We ran r²SCAN on Zn5LaSr4 (space group No. 123) and found that its resistivity × MFP, worst axis is 25.7 ×10⁻¹⁶ Ω m² and its current spin polarization is -5 %.

We ran r²SCAN on a (11-24)-oriented GaZnLa surface (space group No. 194) and found that its γ_surf is 1.04 J m-2.

When cobalt thiogallate (CoGa2S4) (space group No. 82) is calculated with r²SCAN, the elastic modulus c16 is 0.1 GPa.

When Au3Y (space group No. 225) is calculated with r²SCAN, the N_4d(EF) of Y in states/(eV·Y atom) is 0.72 and the N_5d(EF) of Au in states/(eV·Au atom) is 0.049.

When AlPd3 (space group No. 221) is calculated with PBEsol+DMFT, the largest long-lived d-shell local moment in the paramagnetic state is 0.045 μB, the largest instantaneous d-electron local moment is 0.698 μB and the quasiparticle mass enhancement 1/Z is 1.068.

We ran r2SCAN shifted to the HSE06 gap on disodium trithiocarbonate (Na2CS3) (space group No. 15) and found that its calculated absorption edge offset above Eg is 0.61 eV, its photon energy at which the direct absorption coefficient reaches 10 μm⁻¹ is 3.39 eV, its coefficient of direct absorption for 589 nm light is 0.00 per μm and its ideal solar cell efficiency for a 0.5 μm thick absorber with direct absorption only is 5.4 %.

We ran HSE06 with spin–orbit coupling on n-type conduction in Sn2InBi3Se8 (space group No. 12) and found that its S (900 K, doping 1e+18 cm⁻³) is -84 μV K⁻¹, its S (900 K, doping 1e+19 cm⁻³) is -91 μV K⁻¹ and its S (900 K, doping 1e+20 cm⁻³) is -76 μV K⁻¹.

We ran optB86b-vdW on Co3Al2Si3O12 (space group Ia-3d) and found that its ΔHf is -2.30 eV/atom.

When BiGaIn2 (space group No. 11) is calculated with r2SCAN+rVV10, the Ga 4p orbital occupancy per atom is 2.0, the Bi 6s orbital occupancy per atom is 1.8, the EF-referenced center of mass of the occupied Bi 6s partial DOS is -10.67 eV, the Bi 6p orbital occupancy per atom is 3.0 and the EF-referenced center of mass of the occupied Bi 6p partial DOS is -2.72 eV.

We ran r²SCAN on Ga3Fe5Si2 (space group No. 63) and found that its resistivity × MFP, worst axis is 39.8 ×10⁻¹⁶ Ω m².

We ran r2SCANh on MgGa(CN2)2(OH) (space group No. 1) and found that its calculated bandgap energy is 4.37 eV.

We ran r2SCAN+rVV10 on Pt2Ge(10-10) [P-62m] on top of Ca3PN(110) [Pm-3m] and found that its minimum distance across the interface d_min is 1.86 Å and its interfacial dipole energy is 3.18 eV.